Simulation summary

According to PET-OMat-S (machine-learned potential), the hafnium sulfide Hf4S (P2/c) has a cell volume V of 212.6 Å³ and a number of formula units Z of 2.
According to mBEEF, the iridium telluride Ir3Te2 (R32) has a cell volume V (hexagonal axes) of 289.6 Å³ and a number of formula units Z of 3.
At the PET-MAD-S 1.6 (machine-learned potential) level, the lithium magnesium iodide Li2MgI4 (P-1) shows a cell volume V (14 atoms) of 426.4 Å³ and a volume per atom of 30.46 Å³.
According to r²SCAN+D3(BJ), Ba5Nb4O15 (P-3m1) has a cell volume V of 342.0 Å³ and a number of atoms in the cell of 24.
According to MACE-MPA-0 (machine-learned potential), the barium strontium mercury phosphide BaSrHg2P2 (P-3m1) has a cell volume V of 170.1 Å³ and a number of formula units Z of 1.
At the PBE level, Ir3Pt intermetallic (P-6m2) shows a cell volume V of 59.39 Å³, a number of formula units Z of 1 and a volume per atom of 14.85 Å³.
According to HSE06, aluminium orthovanadate (Cmcm) has a cell volume V (24 atoms) of 259.1 Å³.
According to r²SCAN, CuAl intermetallic (P2/m) has a cell volume V of 129.7 Å³ and a number of atoms in the cell of 10.
At the r²SCAN+U level, GaVO3 (P63/mmc) shows a cell volume V (10 atoms) of 103.8 Å³ and a volume per atom of 10.38 Å³.
At the PBEsol level, rubidium tetrafluoroaluminate (P4/mmm) shows a cell volume V of 85.20 Å³, a number of atoms in the cell of 6 and a volume per atom of 14.20 Å³.
According to LDA, Cs2MgZnAg2S4 (C222) has a cell volume V of 488.9 Å³, a number of formula units Z of 2 and a volume per atom of 24.44 Å³.
At the r²SCAN level, Cd2SSe (P3m1) shows a cell volume V of 108.6 Å³ and a number of formula units Z of 1.